Computed values

r²SCAN run on Cu2Ga5O2N (#160) finished: unit cell volume (hexagonal axes, Z = 3) = 385.2 Å³